r²SCAN run on HfSe3 (space group P21/m) finished: per-axis u_rms of Se at T = 0 K = 4.3 pm, per-axis u_rms of Se at T = 300 K = 10.2 pm, per-axis u_rms of Hf at T = 0 K = 3.2 pm, per-axis u_rms of Hf at T = 300 K = 8.4 pm
r²SCAN run on TaSrON₂ (space group C2/m, No. 12) finished: K/μ = 2.53, speed of sound (longitudinal) = 5.39 km s⁻¹, shear-wave speed cs = 2.74 km s⁻¹, average sound velocity = 3.07 km s⁻¹, Debye characteristic temperature = 363 K, minimum lattice contribution to the thermal conductivity = 0.96 W/m·K
r2SCAN+SOC run on Zn₂CdO₃ (space group Cc, No. 9) (remark: The undoped crystal's own electrons and holes change the coefficient by 10 μV/K or more up to 10¹⁸ per cm³ at 600 K and up to 10¹⁹ at 900 K, and the second set's often at heavier doping and lower temperature too. Those values, of which some even have their sign reversed, hang on the gap, and on giving electrons and holes the same relaxation time. r2SCAN usually makes a gap too narrow. HSE06 gives these bands a gap of 1.72 eV) finished: intrinsic thermopower along the most conductive direction at 300 K = -770 μV/K, intrinsic thermopower along the most conductive direction at 600 K = -358 μV/K, intrinsic thermopower along the most conductive direction at 900 K = -228 μV/K, intrinsic S at T = 300 K along the principal axis with the second-largest σ = -813 μV/K, intrinsic S at T = 600 K along the principal axis with the second-largest σ = -370 μV/K, intrinsic S at T = 900 K along the principal axis with the second-largest σ = -236 μV/K
r²SCAN run on Ir₆VNb (space group P6̄m2, No. 187) finished: unscreened intraband plasma energy = 4.96 eV, lowest unscreened intraband plasma energy over electric-field directions = 4.58 eV, total solar absorptance of an opaque surface = 38 %, light transmittance τv of a 10 nm layer = 9 %, spectral extent of optical hyperbolicity = 0.00 eV, mean imaginary part of the interband dielectric function from 800 to 2500 nm = 33